Simulation summary

Formula & Symmetry & Method & Result \\
\hline
Co2 Si3 & P$\bar{3}$m1, #164 & r²SCAN & conventional cell volume (5 atoms) 57.80 Å³ \\
B10 Mg3 Ti2 & P6/mmm, #191 & r²SCAN & conventional cell volume 137.1 Å³; number of atoms in the cell 15; volume per atom 9.140 Å³ \\
Al1 As3 Ga2 & F222, #22 & HSE06 & conventional cell volume 445.5 Å³; number of atoms in the cell 24 \\
Cd1 Pb1 S1 Te1 & P4/mmm, #123 & PBEsol & conventional cell volume 107.3 Å³; number of atoms in the cell 4; volume per atom 26.82 Å³ \\
Sn1 Ta3 & Pm$\bar{3}$n, #223 & PBEsol & conventional cell volume 145.7 Å³; number of formula units Z 2; volume per atom 18.21 Å³ \\
Ag3 Li3 Sn2 & Pmm2, #25 & PBE & conventional cell volume 146.9 Å³; number of formula units Z 1 \\
In1 Nb1 & R$\bar{3}$m, #166 & SevenNet-l3i5 (machine-learned potential) & conventional cell volume (hexagonal axes, Z = 9) 369.4 Å³ \\
Ca3 Ga1 La1 Sb4 & C2/m, #12 & r²SCAN & conventional cell volume (36 atoms) 1119 Å³ \\
Hf2GaC & P63/mmc & PBEsol & conventional cell volume (Z = 2) 127.4 Å³ \\
CoMnO2 & P21/c & HSE06 & conventional cell volume (Z = 4) 210.4 Å³ \\
Ba1 K1 P1 & F$\bar{4}$3m, #216 & SCAN & conventional cell volume (Z = 4) 444.9 Å³ \\
As2 Ba1 Ca1 Hg2 & P$\bar{3}$m1, #164 & r²SCAN & conventional cell volume 163.4 Å³; number of atoms in the cell 6; volume per atom 27.23 Å³ \\
SiH2Br6 & C2/c & r2SCAN+rVV10 & conventional cell volume (Z = 4) 1009 Å³; volume per atom 28.04 Å³ \\
Sb5 U3 V1 & P6$_3$/mcm, #193 & r²SCAN & conventional cell volume 459.7 Å³; number of formula units Z 2 \\
zincblende GaSb & F$\bar{4}$3m, #216 & HSE06 & conventional cell volume 231.4 Å³; number of atoms in the cell 8; volume per atom 28.93 Å³ \\
C1 Mo2 N4 Ta3 & P3m1, #156 & r2SCAN+SOC & conventional cell volume 105.8 Å³; number of atoms in the cell 10 \\
Al2 Cu1 Pd1 & P$\bar{3}$m1, #164 & EAM (force field) & conventional cell volume 69.49 Å³; number of formula units Z 1 \\
Li2GaAlO4 & Pc & PBE+D4 & conventional cell volume (16 atoms) 167.9 Å³; volume per atom 10.49 Å³ \\
Co3 Ir1 Ta1 Ti1 & R3m, #160 & PET-OMat-S (machine-learned potential) & conventional cell volume (hexagonal axes) 239.7 Å³; number of atoms in the cell 18; volume per atom 13.32 Å³ \\
Mo3 Ta5 & Im$\bar{3}$m, #229 & r2SCAN+rVV10 & conventional cell volume (Z = 2) 271.3 Å³; volume per atom 16.96 Å³ \\
Au1 Bi1 Ge1 & P3m1, #156 & LDA & conventional cell volume (3 atoms) 68.10 Å³ \\
Ca1 Cl1 H1 O1 & P6$_3$mc, #186 & r2SCAN+rVV10 & conventional cell volume (8 atoms) 128.0 Å³ \\
ordered Mg$_{0.5}$Zn$_{0.5}$S & P$\bar{4}$m2, #115 & SCAN & conventional cell volume (4 atoms) 83.54 Å³ \\
cubic SrCl$_2$ & - & PBEsol & conventional cell volume (12 atoms) 329.3 Å³ \\